DFT results

crystal  symmetry  theory  remark  result
CuAl3  Cmmm, orthorhombic  GGA-PBEsol  -  conventional cell volume (Z = 2) 117.9 Å³
TiMoGe2Si2  F222, orthorhombic  GGA-PBE  -  cell volume (24 atoms) 356.3 Å³
KNaTiF6  P312  r2SCAN meta-GGA  -  cell volume 147.6 Å³; number of atoms in the cell 9
α-iron trifluoride  -  GGA-PBEsol  not the ground state  conventional cell volume (hexagonal axes) 309.3 Å³; number of formula units Z 6
AgScTe2  P3m1, trigonal  r²SCAN+rVV10  -  unit-cell volume 115.0 Å³; number of formula units Z 1
BaAlRhO4  R-3m, rhombohedral  r2SCAN meta-GGA  -  unit-cell volume (hexagonal axes, Z = 12) 1220 Å³
Y3BiTe2  Immm, orthorhombic  r²SCAN+rVV10  -  volume of the unit cell (12 atoms) 355.9 Å³; volume per atom 29.66 Å³
Ca2AlTaO6  P4/mmm  MACE-MPA-0 (machine-learned potential)  -  cell volume (Z = 1) 119.1 Å³
MgZr2As2  P4/mbm, tetragonal  r2SCAN meta-GGA  -  conventional cell volume 194.5 Å³; number of formula units Z 2
Fe5Ni  Cmmm, orthorhombic  GGA-PBEsol  -  cell volume V (12 atoms) 130.0 Å³; volume per atom 10.83 Å³
HgIn4Se3  Pmn21, orthorhombic  HSEsol  -  cell volume (16 atoms) 509.4 Å³
Sn5Ge10C  P3m1, trigonal  MACE-MPA-0 (machine-learned potential)  -  volume of the unit cell 409.8 Å³; number of formula units Z 1